First-principles data

r2SCAN+rVV10 predicts that Y8BiAs3Te4 [R-3m] has an average atomic basin volume of yttrium from Bader analysis of 16.6 Å3, an average atomic basin volume of bismuth from Bader analysis of 40.9 Å3, an average atomic basin volume of arsenic from Bader analysis of 34.7 Å3 and an average atomic basin volume of tellurium from Bader analysis of 40.8 Å3.
r2SCAN+D3(BJ) gives trigonal MoHfS₃Te [P3m1] (under 3 GPa pressure) a unit-cell parameter a of 3.322 Å, a c lattice constant of 12.56 Å, a density of 6.892 g/cm^3, a mean distance to the closest neighbouring atom of 2.519 Å, a smallest first-neighbour distance of sulfur of 2.434 Å and a first-shell S bond distance (max.) of 2.455 Å.
r2SCAN+rVV10 predicts that monoclinic Y₄LaAs₅ [C2/m] has a R at λ = 450 nm of 35 %, a R at λ = 550 nm of 34 %, a R at λ = 633 nm of 36 % and a R at λ = 650 nm of 37 %.
r2SCAN shifted to the HSE06 gap gives trigonal AuCoNa₂H₆ [P3̄m1] a n(E ⊥ c) at 589 nm of 2.00 and an index of refraction for c-polarized light (589 nm) of 2.79.
r2SCAN+SOC gives n-type conduction in monoclinic SrSiN₂ [P2₁/c] a S (600 K, doping 1e+18 cm⁻³) of -538 μV K⁻¹, a S (600 K, doping 1e+19 cm⁻³) of -346 μV K⁻¹, a S (600 K, doping 1e+20 cm⁻³) of -191 μV K⁻¹ and a S (600 K, doping 1e+21 cm⁻³) of -98 μV K⁻¹.
r2SCAN gives orthorhombic UCoSe₃ [Pnma] a Fermi-level density of states of 0.28 per eV per atom.
PBEsol gives ZrTa2TiSi2 [Cm] a minimum optical phonon frequency ω_min at the Γ point (imaginary modes negative) of 113.3 1/cm, an e-ph coupling constant of 0.366 and a mean free path l_e of conduction electrons at 300 K of 5.102 nm.
r2SCAN+rVV10 shifted to the HSE06 gap gives triclinic C₁₁H₈ClN₃O [P1̄] a principal refractive index at 589 nm (23° from b) of 1.54, a n at 589 nm along the indicatrix axis 40° from the crystallographic c axis of 2.03 and an index of refraction at 44° to the a-axis for a wavelength of 589 nm of 2.16.
r2SCAN+rVV10 gives AlF₃(011̄2)/cubic HfO₂(110) a work of separation per unit area of 0.589 J m⁻², a minimum interfacial distance of 2.19 Å and an interface dipole Δ of -0.789 eV.
r2SCAN+rVV10 gives monoclinic Ba₂GeSbAs [P2₁/m] a band center ε_5s − E_F of occupied Sb states of -8.92 eV, a Sb 5p orbital occupancy per atom of 4.1, a band center ε_5p − E_F of occupied Sb states of -2.11 eV, an As 4s orbital occupancy per atom of 1.7, a band center ε_4s − E_F of occupied As states of -10.05 eV and an As 4p orbital occupancy per atom of 4.5.
r2SCAN gives a (021)-oriented orthorhombic BiAgTlF₆ surface [Cmmm] a valence band maximum below the vacuum level of 6.3 eV.
PBEsol predicts that trigonal RhBaSbO₆ [P312] has a maximum site-projected spin moment of 0.914 μ_B.